r2SCANh predicts that SrGaGeH (P3m1, No. 156) has a net magnetic moment of 0.00 μB per formula unit.

DFT (r2SCAN) predicts that Ti5Co4Pd (P4/mmm) has a net magnetic moment of 0.00 μB per formula unit.

r2SCAN+U predicts that Li2Mn3NbO8 (C2/m) has a net magnetic moment of 4.00 μB per formula unit.

r2SCAN+rVV10 predicts that LaAgMgSe3 (Pnma, No. 62) has a net magnetic moment of 0.00 μB per formula unit.